HSE06 + spin-orbit coupling gives electrons in SnTeSe4 (P2/m) a thermoelectric power (TEP) at 600 K with doping of 1e+18 per cubic centimetre of 0 μV/K, a thermoelectric power (TEP) at 600 K with doping of 1e+19 per cubic centimetre of -148 μV/K and a thermoelectric power (TEP) at 600 K with doping of 1e+20 per cubic centimetre of -101 μV/K. hybrid DFT (HSE06) predicts that Se on Cd's site in CdZn3Se4 (P-43m) (remark: further charges may be stable) has a trap level Et − Ev (2+/+) of 0.28 eV, a trap depth Ec − Et (2+/+) of 1.81 eV, a trap level Et − Ev (+/0) of 0.61 eV, a trap depth Ec − Et (+/0) of 1.49 eV, a trap level Et − Ev (0/2-) of 1.88 eV and a trap depth Ec − Et (0/2-) of 0.22 eV. DFT (r2SCAN) gives V5WMo6 (Immm) a N(EF) with SOC of 0.53 per eV per atom. rev-vdW-DF2 predicts that ScCu4Zn (F-43m) has an average volume per atom of 14 Å^3/atom. DFT-PBEsol predicts that MgCdPt2In2 (P-4m2) has a density of states within about 0.4 eV of the Fermi energy of 0.423 states/eV per atom, a max. Γ phonon freq. (computed cell) of 238.6 1/cm and an energy of mixing ΔE_mix (reference states: MgPtIn and CdPtIn, both in space group F-43m) of -2.720 meV per atom. DFT (r2SCAN) gives HfTaCr4 (F-43m) an average volume per atom of 14 Å^3/atom. r2SCAN+rVV10 predicts that KPrTe2 (R-3m) has an electron density-of-states effective mass of 1.3 m_e, a NC (300 K) of 3.6e+19 cm^-3, a spacing of the two lowest CBs of 1.98 eV, a mh* of 0.55 m_e, a hole DOS effective mass of 1.0 m_e and an effective density of states at the valence band edge at room temperature of 2.6e+19 cm^-3. hybrid DFT (HSE06) gives the (Zr_Hf + Li_i) complex in baddeleyite-type hafnium(IV) oxide (remark: some electrons of Zr_Hf–Li_i(0) may be the host's own) a trap level Et − Ev (+/0) of 5.15 eV and a trap depth Ec − Et (+/0) of 0.54 eV. DFT (r2SCAN) predicts that MgCuO2 (Cmme) ([010] axis strained uniaxially by +3%) has a mean lateral strain ε_lat of -1.164 %. r2SCAN+U shifted to the HSE06 gap gives CeMnO(AsO4) (C2/c) a theoretical absorption edge offset above Eg of 2.78 eV, a direct absorption edge (α = 10 μm⁻¹) of 6.12 eV, an optical absorption coefficient for vertical transitions at a wavelength of 589 nm of 0.00 per μm and a theoretical maximum power conversion efficiency of a 0.5 μm thick solar cell from direct absorption of 0.1 %. r2SCAN+rVV10 gives hexagonal CdS(11-20) covered by LiPb(10-11) a minimum atom–atom distance between film and substrate of 2.40 angstrom and an interface dipole potential step ΔV of -1.77 eV. DFT (r2SCAN) predicts that BaLa2GeN4 (Cmcm) has a formation enthalpy of -1.1 eV/atom. DD-r2SCANH with spin-orbit coupling gives Ag2ZnSiTe4 (I-4) a theoretical bandgap of 1.5 eV. DFT (r2SCAN) gives a BaGa4(001) slab (I4/mmm) (Ba-terminated, with Ga beneath and, on the other side, Ga-terminated, with 2 Ga beneath) an average surface formation energy of 0.97 J/m2 and a half the trace of the mean surface stress tensor (tensile positive) of 0.3 N/m. DFT (r2SCAN) predicts that Hg2AlBi5 (Cm) has a density of states within about 0.2 eV of the Fermi energy of 0.362 states/eV per atom. DFT (r2SCAN) predicts that KTl(BH4)2 (R-3m) has a mean Bader basin volume V_Bader of K of 20.9 Å³, a mean Bader basin volume V_Bader of Tl of 32.1 Å³, a mean Bader basin volume V_Bader of B of 4.1 Å³ and a mean Bader basin volume V_Bader of H of 11.0 Å³. r2SCAN+rVV10 gives C10H11ClN2OS (P-1) a hull distance of 215 meV per atom, a cohesion energy of 4.77 eV/atom and a mass density of 1.51 g/cm³. DFT (r2SCAN) predicts that GaN(000-1) covered by Y3Si5 has an interfacial energy of 0.13 J/m2. DFT (r2SCAN) predicts that Zr6PtSi2 (P-62m) has an unscreened free-electron (Drude) plasma energy of 3.08 eV, a minimum unscreened ħω_p over polarizations of 2.14 eV, a lowest plasmon excitation energy of 16.26 eV, a plasmonic quality factor −ε1/ε2 at 633 nm of 0.11, a solar absorptance of an opaque sample of 42 % and a luminous transmittance of a 10 nm thick film of 22 %. DFT (r2SCAN) gives Zn4B2O7 (C2) a ⟨q_Bader⟩(Zn) of 1.34 e, a ⟨q_Bader⟩(B) of 2.41 e and a ⟨q_Bader⟩(O) of -1.45 e. DFT (r2SCAN) predicts that Sc7TaB24O48 (P1) (remark: the magnetic order is undecided) has a maximum magnetic moment on an individual atom of 0.80 μB, a saturation magnetization of 0.03 T and an energy by which FM order is favored over the best competing order of 0.0 meV per magnetic atom. r2SCAN+U predicts that TlNi2IrO6 (R3) has a resistivity–mean free path product along the worst axis of 157 ×10⁻¹⁶ Ω m² and a spin polarization P of the electric current of 100 %. hybrid DFT (HSE06) gives a FePt4(100) slab (I4/m) (9.2 Å thick) a density of states within about 0.2 eV of the Fermi energy of 0.574 states/eV per atom, a spin polarisation in the vicinity of the Fermi level of -35.54 % and a max. atomic spin moment ms of 3.805 μB. DFT (r2SCAN) gives KSrVO4 (P212121) (at 300 K) an a-axis lattice thermal conductivity of a single 100 nm grain of 1.4 W/mK, a lattice contribution to the thermal conductivity along b within one grain of size 100 nm of 1.5 W/mK and a κL along c in a single 100 nm grain of 1.3 W/mK.